First-principles data

With LDA (VWN), we obtain for Ir₅Al [No. 123] (using the Au₅Al cell parameters) a mean density of states in a window of roughly ±0.2 eV centred on EF of 1.391 states/eV per atom.

Calculations on GeSiC [No. 156] (6 GPa) with r²SCAN yield a mean density of states in a window of roughly ±0.2 eV centred on EF of 0.173 states/eV per atom.

Calculations on Al₅P₂As₂Bi [No. 160] ((0001) biaxial strain, ε = -0.5%) with r²SCAN yield a mean density of states in a window of roughly ±0.2 eV centred on EF of 0.054 states/eV per atom, an energy relative to the unstrained structure of 0.581 meV per atom and an average of the two in-plane principal stresses (tension taken as positive) of -0.771 GPa.

Calculations on PtTe [No. 166] ((0001) biaxial strain, ε = -0.8%) with LDA yield a mean density of states in a window of roughly ±0.2 eV centred on EF of 0.465 states/eV per atom and a Fermi velocity averaged over the Fermi surface of 7.948 10⁵ m/s.

With PBEsol, we obtain for ordered Ir₂Ge₀.₅Si₀.₅ [No. 99] a mean density of states in a window of roughly ±0.2 eV centred on EF of 1.040 states/eV per atom, a polarization-averaged intraband plasma energy of 3.500 eV, a Drude ħω_p (ab-plane component) of 3.456 eV, a c-axis unscreened plasma energy of 3.584 eV, a ρ0λ averaged over transport directions of 11.04 10⁻¹⁶ Ω m² and a bulk resistivity × MFP, basal plane of 10.43 10⁻¹⁶ Ω m².

Calculations on TiCo₂In [No. 225] with PBEsol yield a mean density of states in a window of roughly ±0.2 eV centred on EF of 0.462 states/eV per atom, a Fermi velocity averaged over the Fermi surface of 3.277 10⁵ m/s, an electron spin polarization in an energy window around EF of 69.18 % and a highest spin moment of any atom of 0.637 Bohr magnetons.

Calculations on TaMo3 [Immm] (+1% uniaxial strain along [001]) with optB88-vdW yield a mean density of states in a window of roughly ±0.2 eV centred on EF of 0.496 states/eV per atom and a Fermi velocity averaged over the Fermi surface of 7.371 10⁵ m/s.

Calculations on WTaMoCo5 [Cm] (on the lattice of WTaMoRu5) with PBEsol yield a mean density of states in a window of roughly ±0.2 eV centred on EF of 1.223 states/eV per atom, an electron spin polarization in an energy window around EF of 6.96 % and a highest spin moment of any atom of 0.460 Bohr magnetons.

With r²SCAN, we obtain for MgCu₅ [No. 155] a mean density of states in a window of roughly ±0.2 eV centred on EF of 0.289 states/eV per atom.

Calculations on Ta₄Mo₃ [No. 166] with PBEsol yield a mean density of states in a window of roughly ±0.2 eV centred on EF of 0.703 states/eV per atom.

Calculations on BaMgPb [No. 129] with N12 yield a mean density of states in a window of roughly ±0.2 eV centred on EF of 0.394 states/eV per atom, a G_VRH of 17.10 GPa, a Hill-averaged Young's modulus of 42.39 GPa, an elastic constant C11 of 59.52 GPa, an elastic constant C12 of 10.98 GPa and an elastic constant C13 of 16.62 GPa.

Calculations on β1-Cu₃Al (ε_[001] = +2%, uniaxial) with mBEEF yield a mean density of states in a window of roughly ±0.2 eV centred on EF of 0.254 states/eV per atom and a Fermi velocity averaged over the Fermi surface of 12.35 10⁵ m/s.

Calculations on orthorhombic OsB₂ [No. 59] ((001) biaxial strain, ε = -2%) with HSE06 yield a mean density of states in a window of roughly ±0.2 eV centred on EF of 0.132 states/eV per atom, an energy relative to the unstrained structure of 17.63 meV per atom and an average of the two in-plane principal stresses (tension taken as positive) of -16.26 GPa.

With PBEsol, we obtain for Pt2B [P63/mmc] a mean density of states in a window of roughly ±0.2 eV centred on EF of 0.580 states/eV per atom, a polarization-averaged intraband plasma energy of 6.056 eV, a Drude ħω_p (ab-plane component) of 6.309 eV, a c-axis unscreened plasma energy of 5.514 eV, a ρ0λ averaged over transport directions of 7.933 10⁻¹⁶ Ω m² and a bulk resistivity × MFP, basal plane of 7.272 10⁻¹⁶ Ω m².

Calculations on ZrPt₂S₂Te₄ [No. 156] ((0001) biaxial strain, ε = +0.75%) with BEEF-vdW yield a mean density of states in a window of roughly ±0.2 eV centred on EF of 0.428 states/eV per atom, an energy relative to the unstrained structure of 0.846 meV per atom and an average of the two in-plane principal stresses (tension taken as positive) of 0.505 GPa.

Calculations on ZrTiSi [Fmmm] with PBEsol+SOC yield a mean density of states in a window of roughly ±0.2 eV centred on EF of 0.685 states/eV per atom.

With PBEsol, we obtain for BaIn₂Ga₂ [No. 139] a mean density of states in a window of roughly ±0.2 eV centred on EF of 0.244 states/eV per atom, a G_VRH of 30.13 GPa, a Hill-averaged Young's modulus of 74.70 GPa, an elastic constant C11 of 75.59 GPa, an elastic constant C12 of 33.89 GPa and an elastic constant C13 of 31.25 GPa.

With r2SCAN+SOC, we obtain for Ge₂Si₃C₃ [No. 156] (+3% shear, axes [11-20] and [1-100]) a mean density of states in a window of roughly ±0.2 eV centred on EF of 0.211 states/eV per atom, an energy relative to the unstrained structure of 4.129 meV per atom and a shearing stress of 3.419 GPa.

Calculations on TaWN₂ [No. 44] with r2SCAN+SOC yield a mean density of states in a window of roughly ±0.2 eV centred on EF of 0.346 states/eV per atom.

Calculations on WTa [Cmme] (on the lattice of WMo) with r²SCAN yield a mean density of states in a window of roughly ±0.2 eV centred on EF of 0.626 states/eV per atom.

Calculations on Ti3TaAl2C2 [P3m1] (on the lattice of Ti3TaIn2C2) with OFR2 yield a mean density of states in a window of roughly ±0.2 eV centred on EF of 0.382 states/eV per atom.

With r2SCAN+SOC, we obtain for HfWGa [Imma] a mean density of states in a window of roughly ±0.2 eV centred on EF of 0.637 states/eV per atom.

With LDA, we obtain for TiSnSeTe₃ [No. 156] a mean density of states in a window of roughly ±0.2 eV centred on EF of 0.747 states/eV per atom.

Calculations on UIr₃B₂ [No. 191] with PBEsol+SOC yield a mean density of states in a window of roughly ±0.2 eV centred on EF of 1.034 states/eV per atom, a highest spin moment of any atom of 1.581 Bohr magnetons and a largest single-atom μ_orb (magnitude) of 1.577 Bohr magnetons.